First-principles data

formula, symmetry, functional, result
PdZn, C2/m, PET-MAD-S 1.6 (machine-learned potential), unit-cell volume (Z = 4) 112.9 Å³; volume per atom 14.11 Å³
Cu2CdGeTeS3, Cm, DFT-HSE06, volume of the unit cell (16 atoms) 353.4 Å³
BiSbTe3, P21/m, PBE+D3(BJ), volume of the conventional unit cell 326.5 Å³; number of formula units Z 2
Mn2Fe3Ni9P7, P-6, DFT-r2SCAN, unit cell volume (Z = 1) 237.3 Å³